Calculated properties

monoclinic AgCuB2S2Se2 in C2 | r²SCAN | cell volume 264.5 Å³ | number of atoms in the cell 16
FePd3Au in Cmcm | GGA-PBEsol | cell volume 291.7 Å³ | number of atoms in the cell 20
hexagonal tungsten dinitride (WN2) in P-6m2 | r²SCAN+rVV10+SOC | cell volume (Z = 1) 28.37 Å³
monoclinic Pb3Ru2La3 in C2/m | r²SCAN+SOC | cell volume (Z = 2) 430.7 Å³
cubic SnTiCaBaO6 in F-43m | mBEEF | cell volume 516.4 Å³ | number of formula units Z 4
InGaVF6 in P312 | r²SCAN+U | cell volume (9 atoms) 147.0 Å³
monoclinic Sn15Ti8CaO32 in Cm | r²SCANh | cell volume (Z = 2) 1704 Å³
trigonal HgCd2Te3 in P3m1 | r²SCAN | cell volume (6 atoms) 212.2 Å³
K3PuO4(OH)2·2H2O in P21/c | r²SCAN+U | cell volume (36 atoms) 434.2 Å³ | volume per atom 12.06 Å³
LiTa2C3 in C2/m | r²SCAN | cell volume 265.7 Å³ | number of atoms in the cell 24
monoclinic C18H10Cl2Sb2 in P21/c | HSE06+D3 | cell volume 883.5 Å³ | number of formula units Z 2
hexagonal BiPd in P63/mmc | r²SCAN+rVV10 | cell volume 89.12 Å³ | number of atoms in the cell 4